We ran DFT-r2SCAN on SrGaSn2 (space group C2/c) and found that its ΔHf is -0.41 eV/atom.

We ran DFT-HSE06 on LiAgIn2SeS3 (space group P1) and found that its ΔHf is -0.81 eV/atom.